r2SCAN+rVV10 gives SnGeO3 (space group R-3) a Fröhlich coupling constant for electrons of 1.84, a large electron polaron binding energy of 130.7 meV, a Fröhlich coupling constant for holes of 1.27, a large-polaron binding energy Ep (holes) of 90.3 meV, a static dielectric constant used in the polaron calculation of 9.8 and an average energy of the polar LO modes of 70 meV.

r2SCAN predicts that indium vanadate-III has a Fröhlich coupling constant for electrons of 4.19, a large electron polaron binding energy of 289.7 meV, a Fröhlich coupling constant for holes of 2.84, a large-polaron binding energy Ep (holes) of 186.1 meV, an average energy of the polar LO modes of 63 meV and a high-frequency dielectric constant ε∞ used in the polaron model of 3.86.

r2SCAN+rVV10 gives CsYTe2 (space group P3m1, trigonal) a Fröhlich coupling constant for electrons of 1.68, a large electron polaron binding energy of 34.2 meV, an average energy of the polar LO modes of 20 meV and a static dielectric constant used in the polaron calculation of 11.3.